Calculated properties

r²SCAN+rVV10 gives CsInUTe3 in P21/m a nearest neighbours (In–Te) of 2.93 Å, a nearest neighbours (U–Te) of 3.05 Å and a nearest neighbours (Cs–Te) of 3.75 Å.
rVV10 predicts that C5H13Cl3N2Zn in P21 (at 8 GPa) (remark: doubtful) has a hole mass (harmonic mean over directions) of 2.070 m_e.
HSE06 hybrid DFT gives the (100) surface of copper diphosphide in P2_1/c (Cu termination above P, from the bulk band edges) a surface electron affinity of 2.99 eV.
r²SCAN+rVV10 predicts that C17H15ClO2 in P2_1 has a mean Bader basin volume (C) of 10.1 Å³, a mean Bader basin volume (H) of 6.3 Å³, a mean Bader basin volume (O) of 15.1 Å³ and a mean Bader basin volume (Cl) of 30.5 Å³.